Simulation summary

| compound | space group | method | result |
|---|---|---|---|
| orthorhombic SiC | Imm2, orthorhombic | PET-OMat-S (machine-learned potential) | volume of the unit cell (12 atoms) 132.1 Å³ |
| rhombohedral Ti2MgC | R3m, rhombohedral | HSE06 | unit-cell volume (hexagonal axes) 183.2 Å³; number of formula units Z 3 |
| W2Ni3B | P63/mmc | r2SCAN | unit cell volume (12 atoms) 134.0 Å³ |
| hexagonal FeLaGe | P-62m, hexagonal | r2SCAN | conventional cell volume (Z = 3) 200.3 Å³ |
| zinc-blende ZnS | F-43m | Stillinger-Weber (force field) | cell volume V 158.0 Å³; number of formula units Z 4 |
| orthorhombic Zn2NH2F3 | Pnma, orthorhombic | r2SCAN+rVV10 | volume of the conventional unit cell 364.5 Å³; number of formula units Z 4; volume per atom 11.39 Å³ |
| rhombohedral PbSc2Sb | R-3m, rhombohedral | PBEsol | unit cell volume (hexagonal axes, 12 atoms) 300.5 Å³ |
| triclinic Ba3Ge4O6 | P-1, triclinic | r2SCAN | unit cell volume (Z = 4) 988.5 Å³ |